DFT results

formula	symmetry	system	method	remark	result
antiperovskite Ba$_{3}$SnO	-	H$_\text{O}$ center, 1 in 8	r2SCAN+rVV10	doubtful	net spin moment of the cell 0.000 μB; largest spin moment on one atom 0.000 μB
Sr2TiPbO6	P21/c	neutral Pb vacancy, 40-atom cell	BEEF-vdW	-	net spin moment of the cell 4 μB; largest spin moment on one atom 0.629 μB
Ga$_{5}$Al$_{2}$As$_{7}$	Imm2, no. 44	V$_\text{Ga}$[0] center (site 1 of 3), 28-atom cell	DFT-PBEsol	doubtful	net spin moment of the cell 0.158 μB; largest spin moment on one atom 0.028 μB
V$_{3}$GaO$_{8}$	P1, no. 1	Se$_\text{O}$ center (site 6 of 8), 1 in 24	HISS	-	net spin moment of the cell 6 μB
hexagonal perovskite Ba$_{5}$Ta$_{4}$O$_{15}$	-	Cd$_\text{Ta}$ center (3-fold site), 1 in 4	mBEEF	-	net spin moment of the cell 3.003 μB; largest spin moment on one atom 0.853 μB
C$_{3}$N	Cmmm, no. 65	V$_\text{N}$[0] center, 32-atom cell	DFT (LDA)	-	net spin moment of the cell 2.986 μB
BaHBr$_{2}$	P2/m, no. 10	V$_\text{Ba}$[0] center (16-fold site), 32-atom cell	DFT (LDA)	doubtful	net spin moment of the cell 0.001 μB
Al$_{6}$P$_{2}$As$_{3}$Sb	P3m1, no. 156	Sn$_\text{As}$ center (site 3 of 3), 1 in 9	PBEsol+D3(BJ)	doubtful	net spin moment of the cell 0.250 μB; largest spin moment on one atom 0.074 μB
BaTl$_{2}$Cr$_{2}$O$_{8}$	R$\bar{3}$m, no. 166	V$_\text{O}$[0] center (2-fold site), 26-atom cell	r2SCAN+rVV10	-	net spin moment of the cell 2 μB; largest spin moment on one atom 1.390 μB
β-Mg$_{2}$SiO$_{4}$	-	Bi$_\text{Mg}$ center (site 1 of 3), 1 in 8	DFT-PBEsol	-	net spin moment of the cell 1 μB; largest spin moment on one atom 0.176 μB
Cd$_{2}$ZnS$_{2}$Te	P3m1, no. 156	V$_\text{Cd}$[0] center (site 1 of 4), 36-atom cell	OFR2	doubtful	net spin moment of the cell 0.277 μB; largest spin moment on one atom 0.035 μB
Na$_{2}$Nb$_{2}$Se$_{3}$S	P3m1, no. 156	V$_\text{Na}$[0] center (next to 3 S and 3 Se), 32-atom cell	DFT-PBEsol	doubtful	net spin moment of the cell 0.429 μB; largest spin moment on one atom 0.057 μB
Sc$_{2}$MnTeO$_{8}$	Cmmm, no. 65	V$_\text{O}$[0] center (next to 1 Mn and 2 Sc), 24-atom cell	AK13	-	net spin moment of the cell 8 μB; largest spin moment on one atom 3.779 μB
Fe$_{2}$Pt	Fd$\bar{3}$m, no. 227	Ir$_\text{Pt}$ center, 1 in 8	r2SCAN+rVV10	doubtful	net spin moment of the cell 48.29 μB
MnBi$_{2}$S$_{4}$	I4$_{1}$/amd, no. 141	Cd$_\text{Bi}$ center, 1 in 8	rMS-RPBEl	doubtful	net spin moment of the cell 0.048 μB; largest spin moment on one atom 4.147 μB
FrCuO	Cmcm	F substituting for O, 12.5% F	DFT-r2SCAN	doubtful	net spin moment of the cell 0.259 μB; largest spin moment on one atom 0.034 μB
rock salt PbSe	-	Ti$_\text{Pb}$ center, 1 in 16	optB88-vdW	doubtful	net spin moment of the cell 0.000 μB; largest spin moment on one atom 0.004 μB